DFT results

## 1L-MgI2/1L-GaS
r2SCAN+rVV10 with HSE06 band edges results
electron barrier from the lower sheet into the upper: 1.02 eV

## 1L-WSTe/1L-PtS2
r2SCAN+rVV10 with HSE06 band edges results
remark: unreliable, as it has next to no gap
electron barrier from the lower sheet into the upper: 1.149 eV

## 1L-MoSe2/1L-SnS
r2SCAN+rVV10 with HSE06 band edges results
electron barrier from the lower sheet into the upper: -0.779 eV

## 1L-PtSeS/1L-WSTe
r2SCAN+rVV10 with HSE06 band edges results
remark: unreliable, as it has next to no gap
electron barrier from the lower sheet into the upper: -1.151 eV

## 1L-Mo0.75W0.25Te2/1L-ZrS2
r2SCAN+rVV10 with HSE06 band edges results
remark: unreliable, as it has next to no gap
electron barrier from the lower sheet into the upper: 1.17 eV